[LDA] GaP (No. 166), +0.75% biaxial strain in the (0001) plane: calculated band gap = 0.73 eV [observed: GaP (phase not stated): band gap 2.26 eV (indirect, p-type)]